Computed values

Crystal  Space group  Method  Density of states at the Fermi level [per eV per atom]
triclinic Zr<sub>13</sub>Co<sub>2</sub>  P-1  r2SCAN meta-GGA  0.99
Y4Co3Ge8  Pmm2  r2SCAN meta-GGA  0.48
hexagonal WCrRh<sub>6</sub>  P-6m2  r2SCAN meta-GGA  0.85
Rh3PtSn  P-1  r2SCAN meta-GGA  0.95
tetragonal Mg<sub>2</sub>FeRh<sub>4</sub>Sn  P4/mmm  r2SCAN meta-GGA  0.21
orthorhombic Mg<sub>2</sub>RuIrSn<sub>4</sub>  Amm2  r2SCAN meta-GGA  0.33
tetragonal In<sub>2</sub>Ga<sub>2</sub>Sn  P4/mbm  r2SCAN meta-GGA  0.40
monoclinic ScCoAs  P2<sub>1</sub>/m  r2SCAN meta-GGA  0.43
Sr7La  Fm-3m  r2SCAN meta-GGA  0.83
monoclinic La<sub>3</sub>Mg<sub>2</sub>In<sub>4</sub>  C2/m  r2SCAN meta-GGA  0.54
triclinic Mn<sub>2</sub>RuIr<sub>6</sub>  P-1  r2SCAN meta-GGA  0.93
Hf3FeRh2GaAl2  Imm2  r2SCAN meta-GGA  0.39